DFT results

HfMo2O8 (P-31c) | HSE06, with r2SCAN's spin-orbit correction | calculated photodiode band gap: 4.60 eV